First-principles data

Within r2SCAN, monoclinic Ca4Al2Si2O11 in C2, monoclinic is found to have a largest shear thickness coupling k2 of 0.9 %, a largest clamped film e31f of 0.43 C/m² and a largest harvesting figure of 1.2 GPa. Within r2SCAN, tetragonal La2Pt4Zn3In in P-4m2, tetragonal is found to have an interband ε2 (3 eV) of 12 and an interband ε2 (5 eV) of 6.6. Within r2SCAN, hexagonal Nb4VS8 in P6_3/mmc, hexagonal (remark: metallic, and in good metals electrons carry most of the heat) is found to have an electronic thermal conductivity by Wiedemann Franz at 300 K (PBEsol) of 9.4 W/(m K), a bulk over shear modulus of 1.34, a longitudinal sound speed of 6.03 km/s, a transverse sound speed of 3.69 km/s, a mean sound speed of 4.07 km/s, a Debye temperature of 461 K and a minimum lattice thermal conductivity of 1.1 W/(m K). SnMoS4 in R3m was studied in HSE06+D3(BJ), where its energy of formation equals -0.57 eV/atom. rhombohedral Rb2Zr(IO3)6 in R-3, rhombohedral was studied in r2SCAN, where its electron Frohlich coupling equals 7.06, its hole Frohlich coupling equals 7.09 and its mean longitudinal polar phonon equals 40 meV. Within r2SCAN, A15 Ti3Pd is found to have a log moment slope with log volume of 1.81 and a hydrostatic bulk modulus of 142 GPa. Within HSE06, monoclinic Ni2TaPO7 in Cm, monoclinic (remark: not the ground state; without LO-TO splitting) is found to have a top optical phonon of 1118 cm-1. Within r2SCAN, trigonal SrMg5P4 in P-3m1, trigonal is found to have a rms displacement along one axis at 0 K (Sr) of 0.042 Å, a rms displacement along one axis at 0 K (Mg) of 0.060 Å and a rms displacement along one axis at 0 K (P) of 0.051 Å. hexagonal Zr4PN2S in P-6m2, hexagonal was studied in r2SCAN, where its states at the Fermi level equals 0.40 per eV per atom. Within r2SCAN, tetragonal Hf4AlBi2 in I4/mcm, tetragonal is found to have a log moment slope with log volume of 1.43 and a hydrostatic bulk modulus of 87.8 GPa. hexagonal SrFe3Ge2 in P6_3/mmc, hexagonal was studied in r2SCAN, where its mean Bader charge (Sr) equals 1.35 e, its mean Bader charge (Fe) equals 0.06 e and its mean Bader charge (Ge) equals -0.77 e. monoclinic Pb3Br5Cl in C2/m, monoclinic was studied in r²SCAN+rVV10, where its calculated least direct gap with spin-orbit coupling equals 2.42 eV. Within HSE06, the (100) surface of SrPd2Al in Pmmn (8.6 Å film) is found to have a calculated band gap of 0.00 eV. Within r2SCAN, tetragonal CaYMn4Ge4 in P4/mmm, tetragonal is found to have a log moment slope with log volume of 0.63 and a hydrostatic bulk modulus of 74.3 GPa. Within r2SCAN, tetragonal CsNaSc2Ir10Ge4 in P4/mmm, tetragonal is found to have a shear modulus of 59 GPa and a Young's modulus of 145 GPa. Within r2SCAN, hexagonal ScZnGa in P6_3mc, hexagonal is found to have an elastic constant (C11) of 196 GPa, an elastic constant (C12) of 59.3 GPa, an elastic constant (C13) of 39.7 GPa, an elastic constant (C33) of 158 GPa and an elastic constant (C44) of 82.6 GPa.